Calculations on Pr2OSe2 in P21/c, No. 14 with DFT-r2SCAN yield a mean atoms-in-molecules (AIM) charge on Pr of 2.00 e, a mean atoms-in-molecules (AIM) charge on O of -1.41 e and a mean atoms-in-molecules (AIM) charge on Se of -1.30 e.
With DFT-r2SCAN, we obtain for CsAsOF4 in P21/c, No. 14 an elastic tensor component C11 of 24.3 GPa, an elastic tensor component C12 of 13.7 GPa, an elastic tensor component C13 of 14.4 GPa, an elastic tensor component C22 of 25.5 GPa, an elastic tensor component C23 of 13.5 GPa and an elastic tensor component C33 of 40.6 GPa.